formula & symmetry & functional & cell volume per atom [Å3/atom] \\
\hline
tetragonal SrCaTi$_{2}$O$_{6}$ & P4/mmm, no. 123 & GGA-PBEsol & 11.6 \\